DFT results

Formula	Space group	Theory	Result
ZnHfO₃	No. 148	PBEsol	cell volume (hexagonal axes, Z = 6) 342.3 Å³
Bi₂GeS₅	No. 15	r2SCAN+rVV10	cell volume 1620 Å³; number of formula units Z 8; volume per atom 25.32 Å³
Pt10Tl2AsP	Pmmm	PET-OMat-S (machine-learned potential)	cell volume 235.6 Å³; number of atoms in the cell 14; volume per atom 16.83 Å³
ordered Cd₀.₂Hg₀.₈S	No. 160	PET-OMAD-S (machine-learned potential)	cell volume (hexagonal axes, 30 atoms) 756.0 Å³; volume per atom 25.20 Å³
MgTi₄Mn₂	No. 166	r²SCAN	cell volume (hexagonal axes) 360.8 Å³; number of atoms in the cell 21
Ti₆IrTe₂	No. 189	r²SCAN	cell volume (9 atoms) 161.4 Å³
Ta3Nb3MoW2Mn3	Imm2	MACE-MPA-0 (machine-learned potential)	cell volume (24 atoms) 380.7 Å³; volume per atom 15.86 Å³
Ac3In	P63/mmc	PBEsol	cell volume 290.5 Å³; number of formula units Z 2